Fe13Co3 [P4/mmm]
functional: r2SCAN+DMFT at 600 K with a fixed double counting, paramagnetic, from the conductivity under 0.5 eV
plasma energy of the conductivity under 0.5 eV by DMFT: 5.47 eV